DFT results

## Nd2S3O12 (#15)
DFT (r2SCAN) results
c_v at 298 K: 0.477 J/(g K)

## SrTi4As6O24 (#148)
DFT (r2SCAN) results
c_v at 298 K: 0.562 J/(g K)

## ordered K0.25Li0.75BO2 (#148)
DFT (r2SCAN) results
c_v at 298 K: 1.00 J/(g K)

## AlScSr2O5 (#36)
DFT (r2SCAN) results
c_v at 298 K: 0.533 J/(g K)

## Cu2AlBS4 (I-4)
DFT (r2SCAN) results
c_v at 298 K: 0.560 J/(g K)

## TiRb2F6 (#186)
DFT (r2SCAN) results
c_v at 298 K: 0.581 J/(g K)

## SnZr2Ca3N6 (#12)
DFT (r2SCAN) results
c_v at 298 K: 0.474 J/(g K)

## BaSi2P2 (P42mc)
DFT (r2SCAN) results
c_v at 298 K: 0.421 J/(g K)

## CaAl6(SO4)4(OH)12 (R-3m)
r²SCAN+rVV10 results
c_v at 298 K: 0.874 J/(g K)

## MnBi2F12 (#1)
r²SCAN+U results
c_v at 298 K: 0.445 J/(g K)

## AgKTe (#194)
r²SCAN+rVV10 results
c_v at 298 K: 0.267 J/(g K)

## SrB2S4 (R-3)
DFT (r2SCAN) results
c_v at 298 K: 0.564 J/(g K)